Calculated properties

1. ZrCr2NiO6 (P-1, No. 2): r2SCAN+U+rVV10 volume of the unit cell 213.8 Å³, number of atoms in the cell 20, volume per atom 10.69 Å³
2. Heusler SnCuNi2: DFT-PBEsol volume of the unit cell 205.0 Å³, number of formula units Z 4
3. Au3W2P5 (Pmn2_1, No. 31): r2SCAN+rVV10 volume of the unit cell (Z = 2) 357.2 Å³
4. NiCoMn (P3m1, No. 156): DFT-PBE volume of the unit cell 33.81 Å³, number of formula units Z 1
5. InAlN2 (P4/mmm, No. 123): PBE+D3 volume of the unit cell 43.94 Å³, number of atoms in the cell 4
6. SiGe (P-6m2): Tersoff (force field) volume of the unit cell 255.3 Å³, number of formula units Z 6, volume per atom 21.28 Å³
7. Co3Mn (Pm-3m, No. 221): DFT-r2SCAN volume of the unit cell (4 atoms) 46.85 Å³
8. SnGeGaSb3Te8 (Pm): DFT (LDA) volume of the unit cell 401.9 Å³, number of atoms in the cell 14, volume per atom 28.70 Å³